First-principles data

Task: estimate the GGA-PBEsol result for Ca₃Cd₂As₄ (C2/m).
Answer: lowest Γ-point phonon frequency excluding acoustic modes (imaginary reported as negative) 61.66 cm-1

Task: estimate the PET-MAD-S 1.6 (machine-learned potential) result for AgCuZnSiTe₄ (I4̄).
Answer: lowest Γ-point phonon frequency excluding acoustic modes (imaginary reported as negative) 46.95 cm-1, average κL at room temperature 3.798 W/(m K), phonon thermal conductivity κph in the plane normal to c at room temperature 4.069 W/(m K), κph ∥ c at room temperature 3.258 W/(m K) and average lattice thermal conductivity of the isotopically pure crystal at room temperature 3.852 W/(m K)

Task: estimate the SG4 result for Hg2SeTe (P3m1).
Answer: lowest Γ-point phonon frequency excluding acoustic modes (imaginary reported as negative) 16.88 cm-1

Q: What does PET-OMAD-S (machine-learned potential) give for CaMg₂H₆ (P4/mmm) (lattice parameters set to SrMg₂H₆ values)?
A: The lowest Γ-point phonon frequency excluding acoustic modes (imaginary reported as negative) is 113.4 cm-1.

Q: What does MACE-MPA-0 (machine-learned potential) give for Zr₄In₂BO (P3̄m1)?
A: The lowest Γ-point phonon frequency excluding acoustic modes (imaginary reported as negative) is 52.99 cm-1.

Q: What does r²SCAN give for magnesium aluminum oxide (Imma)?
A: The lowest Γ-point phonon frequency excluding acoustic modes (imaginary reported as negative) is 237.7 cm-1, the average κL at room temperature is 47.49 W/(m K) and the average lattice thermal conductivity of the isotopically pure crystal at room temperature is 48.38 W/(m K).
Experimentally, MgAl2O4 (spinel, Fd-3m) has a thermal conductivity of 15.1 W/(m K) (ceramic).

Q: What does GGA-PBEsol give for Cu₄ZnAl (C2/m) (under biaxial strain of +0.75% in the (100) plane)?
A: The lowest Γ-point phonon frequency excluding acoustic modes (imaginary reported as negative) is 121.1 cm-1.

Task: estimate the GGA-PBEsol result for KIF (I4/mmm).
Answer: lowest Γ-point phonon frequency excluding acoustic modes (imaginary reported as negative) 46.40 cm-1

Q: What does GGA-PBEsol give for Rb₂TeBr₄I₂ (C2/m)?
A: The lowest Γ-point phonon frequency excluding acoustic modes (imaginary reported as negative) is 22.72 cm-1, the one-third of the trace of the high-frequency dielectric tensor is 4.691 and the mean long-wavelength refractive index is 2.166.

Q: What does r²SCAN give for CaSiF6 (R-3)?
A: The lowest Γ-point phonon frequency excluding acoustic modes (imaginary reported as negative) is 92.74 cm-1, the one-third of the trace of the high-frequency dielectric tensor is 1.887, the mean long-wavelength refractive index is 1.373 and the birefringence Δn (ne − no) is 0.004.

Task: estimate the PET-MAD-S 1.6 (machine-learned potential) result for LiBaP (P6̄m2).
Answer: lowest Γ-point phonon frequency excluding acoustic modes (imaginary reported as negative) 116.0 cm-1, average κL at room temperature 4.063 W/(m K), phonon thermal conductivity κph in the plane normal to c at room temperature 4.024 W/(m K), κph ∥ c at room temperature 4.140 W/(m K) and average lattice thermal conductivity of the isotopically pure crystal at room temperature 4.119 W/(m K)

Q: What does r²SCAN give for D022 VAl3 (I4/mmm) (+2.25% shear strain between [100] and [001])?
A: The lowest Γ-point phonon frequency excluding acoustic modes (imaginary reported as negative) is 228.4 cm-1.